First-principles data

With r2SCAN+U, we obtain for SrCaCr(PO4)2 (P-1) a free path beyond which half of the heat is carried at 300 K by the Boltzmann equation in r2SCAN+U of 12.3 nm and a share of the heat-carrying phonons' scattering that is by four-phonon collisions at 300 K by the Boltzmann equation in r2SCAN+U of 13.4 %.